First-principles data

1. BeCN2 (I-42d), (310) surface, ending in Be over N: r2SCAN displacement of surface beryllium atoms away from the middle of the slab -0.71 Å
2. Ba3P4O13 (P-1), (2-10) surface, ending in O over O (out of 3 O), 2 O (out of 3 O) and 3 O: r2SCAN displacement of surface oxygen atoms away from the middle of the slab 0.06 Å